We ran r2SCAN meta-GGA on the Sr-Mg-Ag-Zn compound SrMgAgZn2 in No. 44 and found that its DOS at EF is 0.54 per eV per atom.
We ran r2SCAN meta-GGA on the tungsten manganese iron boride W2MnFe5B2 in No. 127 and found that its DOS at EF is 0.65 per eV per atom.
When Ta2Cr4Zn3C3 in C2/c is calculated with r2SCAN meta-GGA, the DOS at EF is 0.24 per eV per atom.
We ran r2SCAN meta-GGA on the Ag-Ga-Sn compound Ag8Ga6Sn in No. 148 and found that its DOS at EF is 0.34 per eV per atom.
We ran r2SCAN meta-GGA on the actinium tin hydride AcSnH in No. 63 and found that its DOS at EF is 0.21 per eV per atom.
When the copper manganese nitride CuMn10N8 in No. 12 is calculated with r2SCAN meta-GGA, the DOS at EF is 0.24 per eV per atom.
When the Y-In-Sn compound YInSn in No. 156 is calculated with r2SCAN meta-GGA, the DOS at EF is 0.088 per eV per atom.
When Ti2VNi12Al in P-6m2 is calculated with r2SCAN meta-GGA, the DOS at EF is 0.18 per eV per atom.
We ran r2SCAN meta-GGA on the Sr-Cu-Sn compound Sr2Cu2Sn3 in No. 63 and found that its DOS at EF is 0.38 per eV per atom.
When Sc8MgNi2 in C2/m is calculated with r2SCAN meta-GGA, the DOS at EF is 0.73 per eV per atom.
We ran r2SCAN meta-GGA on SrIr2PdGa4 in R-3m and found that its DOS at EF is 0.37 per eV per atom.
We ran r2SCAN meta-GGA on IrCuZn2 in P4/mmm and found that its DOS at EF is 0.25 per eV per atom.
When the Ca-Mg-Pd compound Ca2MgPd2 in No. 127 is calculated with r2SCAN meta-GGA, the DOS at EF is 0.40 per eV per atom.
We ran r2SCAN meta-GGA on the Cr-Ni-Pd compound CrNi2Pd in No. 123 and found that its DOS at EF is 0.79 per eV per atom.
When the yttrium zinc silicide Y2Zn3Si in No. 25 is calculated with r2SCAN meta-GGA, the DOS at EF is 0.53 per eV per atom.
When the yttrium rhodium copper germanide Y2RhCu3Ge4 in No. 115 is calculated with r2SCAN meta-GGA, the DOS at EF is 0.43 per eV per atom.
When the calcium palladium gold germanide Ca3Pd2Au2Ge4 in No. 71 is calculated with r2SCAN meta-GGA, the DOS at EF is 0.48 per eV per atom.
We ran r2SCAN meta-GGA on the calcium rhodium carbide Ca3RhC4 in No. 12 and found that its DOS at EF is 0.27 per eV per atom.
When the lanthanum manganese iron silicide LaMnFeSi2 in No. 119 is calculated with r2SCAN meta-GGA, the DOS at EF is 0.20 per eV per atom.
When the La-Pd-Ga-Sn compound La2Pd3GaSn4 in No. 115 is calculated with r2SCAN meta-GGA, the DOS at EF is 0.38 per eV per atom.
We ran r2SCAN meta-GGA on the potassium copper fluoride KCu3F9 in No. 38 and found that its DOS at EF is 0.075 per eV per atom.
We ran r2SCAN meta-GGA on Mo2Ni6Rh in C2/m and found that its DOS at EF is 0.59 per eV per atom.
When La6RhSe3S2 in No. 12 is calculated with r2SCAN+rVV10, the DOS at EF is 0.55 per eV per atom.
We ran r2SCAN+rVV10 on Ba2CaAg3Bi4 in P-4m2 and found that its DOS at EF is 0.13 per eV per atom.
When the Ca-Mg-Zn compound Ca2Mg3Zn4 in No. 64 is calculated with r2SCAN meta-GGA, the DOS at EF is 0.44 per eV per atom.
We ran r2SCAN meta-GGA on the Cr-Mn-Ru-Sn compound CrMnRuSn in No. 216 and found that its DOS at EF is 0.39 per eV per atom.
We ran r2SCAN meta-GGA on the calcium nickel germanide Ca3Ni4Ge4 in No. 217 and found that its DOS at EF is 0.69 per eV per atom.
We ran r2SCAN meta-GGA on the barium titanium sulfide BaTi12S16 in No. 8 and found that its DOS at EF is 0.46 per eV per atom.
We ran r2SCAN meta-GGA on the yttrium sulfide Y3S2 in No. 167 and found that its DOS at EF is 0.51 per eV per atom.
We ran r2SCAN meta-GGA on the Ba-Mg-Zn compound BaMg6Zn6 in No. 71 and found that its DOS at EF is 0.32 per eV per atom.
When Ni6AlB2 in Immm is calculated with r2SCAN meta-GGA, the DOS at EF is 0.41 per eV per atom.
We ran r2SCAN+rVV10 on the sodium plutonium silver antimonide Na2PuAgSb2 in No. 26 and found that its DOS at EF is 0.23 per eV per atom.